Computed values

Within r2SCAN+U, cesium rubidium nickel oxide (Cs2Rb2NiO5) (P-1, no. 2) (remark: the magnetic order is undecided) is found to have a total spin moment per formula unit of 1.0 μB.
Within vdW-DF3-opt2, 1T-platinum ditelluride is found to have a total spin moment per formula unit of 0.00 μB.
PtTiSF6 (P21, no. 4) was studied in r2SCAN+U+rVV10, where its total spin moment equals 0.00 μB per formula unit.
Within PBE+U, intermetallic Gd2NiGa12 (P4/nbm, no. 125) is found to have a net moment of 0.00 μB/formula unit.
magnesium tungsten boride (MgWB4) (P6/mmm, no. 191) was studied in r2SCAN meta-GGA, where its magnetic moment equals 0.00 μB/formula unit.
hafnium titanium vanadium oxide (HfTiV2O8) (Cmm2, no. 35) was studied in revPBE (remark: another spin order may be lower), where its net moment equals 2.00 μB per formula unit.
iron chromium oxide (Fe3CrO6) (R3, no. 146) was studied in r2SCAN+U, where its magnetic moment equals 0.00 μB/formula unit.
Within r2SCAN+rVV10, alpha-mercury sulfide is found to have a total magnetic moment per formula unit of 0.00 μB.
scandium niobium silicide (ScNbSi) (I4/mmm, no. 139) was studied in r2SCAN meta-GGA, where its total magnetic moment per formula unit equals 0.00 μB.
strontium magnesium oxide (SrMg2O3) (Immm, no. 71) was studied in r2SCAN+rVV10, where its total magnetic moment equals 0.00 μB per formula unit.
Mn3Ge2O10 (Cm, no. 8) was studied in r2SCAN meta-GGA (remark: the magnetic order is undecided), where its magnetic moment per formula unit equals 3.0 μB.
Mg2Si5N8 (Cc, no. 9) was studied in r2SCAN+rVV10, where its net moment per formula unit equals 0.00 μB.
Within optB86b-vdW, Na4PdSe2S (Immm) is found to have a total spin moment of 0.00 μB/formula unit.
Within r2SCAN meta-GGA, LiSm2YTe5 (C2/m) (remark: 4f moments left out) is found to have a magnetic moment of 0.00 μB/formula unit.
Within r2SCAN+U+rVV10, lead iron chloride (PbFe2Cl8) (C2/m, no. 12) is found to have a magnetic moment of 0.00 μB per formula unit.
ZnGeSb2 (P-4m2, no. 115) was studied in r2SCAN meta-GGA, where its net moment equals 0.00 μB/formula unit.
CrSe (P42/mmc) was studied in r2SCAN meta-GGA, where its net moment per formula unit equals 4.0 μB.
cesium iron mercury arsenide (CsFeHgAs) (P4/nmm, no. 129) was studied in DFT (PBE), where its magnetic moment equals 0.00 μB per formula unit.
Within r2SCAN meta-GGA, spinel lithium tetrachlorozincate is found to have a total spin moment of 0.00 μB/formula unit.
Within DFT (PBEsol), manganese cobalt gold nitride (MnCo2AuN) (P4/mmm, no. 123) is found to have a total spin moment of 5.74 μB per formula unit.
strontium magnesium aluminum nitride (SrMg2Al2N4) (Cm, no. 8) was studied in HSE06 hybrid DFT, where its total magnetic moment per formula unit equals 0.00 μB.
Within revPBE, magnesium nickel oxide (MgNiO2) (P3m1, no. 156) (remark: another spin order may be lower) is found to have a net moment per formula unit of 2.0 μB.
Ra5Te4Se (I4/m, no. 87) was studied in r2SCAN meta-GGA, where its total magnetic moment equals 0.00 μB per formula unit.
Within r2SCAN meta-GGA, Er5Ge3C (P63/mcm, no. 193) (remark: 4f moments left out) is found to have a total magnetic moment of 0.00 μB per formula unit.
Within DFT-LDA, intermetallic CoPtCu2 (Pmmm, no. 47) (remark: another spin order may be lower) is found to have a net magnetic moment per formula unit of 1.95 μB.
lead hafnium titanium oxide (Pb16HfTi7O32) (Cm, no. 8) was studied in r2SCANh, where its net magnetic moment per formula unit equals 0.00 μB.
GeCr2VSeS5 (P1, no. 1) was studied in r2SCAN meta-GGA (remark: another spin order may be lower), where its magnetic moment equals 7.61 μB per formula unit.
UNI (P4/nmm, no. 129) was studied in r2SCAN+rVV10 (remark: the magnetic order is undecided), where its magnetic moment equals 2.00 μB per formula unit.
Within DFT (PBEsol), antifluorite sodium oxide is found to have a net magnetic moment per formula unit of 0.00 μB.
Within r2SCAN+U, strontium bismuth manganese oxide (SrBiMn2O6) (P21/m, no. 11) is found to have a net magnetic moment of 7.0 μB/formula unit.
rocksalt neodymium phosphide was studied in BLYP+U (remark: other calculations of this phase find no net moment), where its magnetic moment equals 3.01 μB/formula unit.
tin nickel fluoride (Sn2NiF6) (P-3, no. 147) was studied in LDA+U (remark: other calculations of this phase find no net moment), where its magnetic moment equals 2.00 μB/formula unit.